First-principles data

With PET-MAD-S 1.6 (machine-learned potential), we obtain for rock-salt AgF (Fm-3m) a unit cell volume of 119.4 Å³ and a number of formula units Z of 4.
Calculations on LaPtGeN (P4/nmm) with DFT-r2SCAN yield a unit cell volume of 140.9 Å³ and a number of formula units Z of 2.
With DFT-r2SCAN, we obtain for orthorhombic aluminium monoxycarbide (Pna2<sub>1</sub>) a unit cell volume (16 atoms) of 177.9 Å³.
With BLYP, we obtain for Ca3Cu2O5 (Immm) a unit cell volume of 257.8 Å³, a number of atoms in the cell of 20 and a volume per atom of 12.89 Å³.